Simulation summary

tetragonal CaRhP [#109]; PBEsol; volume of the conventional unit cell: 224.0 Å³; number of atoms in the cell: 12
LaYSbSe [P2/m]; PET-OMat-S (machine-learned potential); volume of the conventional unit cell: 235.6 Å³; number of atoms in the cell: 8; volume per atom: 29.45 Å³